{"formula": "monoclinic Sr₄SbAsI₂", "sg": "P2/m", "xc": "r2SCAN+rVV10", "average partial charge on strontium by Bader partitioning [e]": 1.44, "average partial charge on antimony by Bader partitioning [e]": -1.99, "average partial charge on arsenic by Bader partitioning [e]": -2.04, "average partial charge on iodine by Bader partitioning [e]": -0.87}
{"formula": "monoclinic KNaBeBr₄", "sg": "P2₁/m", "xc": "r2SCAN+rVV10", "average partial charge on potassium by Bader partitioning [e]": 0.86, "average partial charge on sodium by Bader partitioning [e]": 0.89, "average partial charge on beryllium by Bader partitioning [e]": 1.69, "average partial charge on bromine by Bader partitioning [e]": -0.86}
{"formula": "orthorhombic BaSn₄Te₅", "sg": "Immm", "xc": "r2SCAN+rVV10", "average partial charge on barium by Bader partitioning [e]": 1.35, "average partial charge on tin by Bader partitioning [e]": 0.71, "average partial charge on tellurium by Bader partitioning [e]": -0.84}
{"formula": "C15H18ClIN2O2Pt", "sg": "P-1", "xc": "r2SCAN+rVV10", "average partial charge on chlorine by Bader partitioning [e]": -0.51}
{"formula": "monoclinic Na₄NiRhO₆", "sg": "C2", "xc": "r2SCAN+U", "average partial charge on sodium by Bader partitioning [e]": 0.86, "average partial charge on nickel by Bader partitioning [e]": 1.39, "average partial charge on rhodium by Bader partitioning [e]": 1.79, "average partial charge on oxygen by Bader partitioning [e]": -1.10}
{"formula": "rhombohedral YPtAuZn", "sg": "R3m", "xc": "r²SCAN", "average partial charge on yttrium by Bader partitioning [e]": 1.83, "average partial charge on platinum by Bader partitioning [e]": -1.28, "average partial charge on gold by Bader partitioning [e]": -0.96, "average partial charge on zinc by Bader partitioning [e]": 0.41}
{"formula": "KAuI2Br", "sg": "I4/mmm", "xc": "r2SCAN+rVV10", "average partial charge on potassium by Bader partitioning [e]": 0.90, "average partial charge on gold by Bader partitioning [e]": 0.16, "average partial charge on iodine by Bader partitioning [e]": -0.29, "average partial charge on bromine by Bader partitioning [e]": -0.47}
{"formula": "tetragonal YIrBN", "sg": "P4/nmm", "xc": "r²SCAN", "average partial charge on yttrium by Bader partitioning [e]": 1.98, "average partial charge on iridium by Bader partitioning [e]": -0.74, "average partial charge on boron by Bader partitioning [e]": 0.86, "average partial charge on nitrogen by Bader partitioning [e]": -2.09}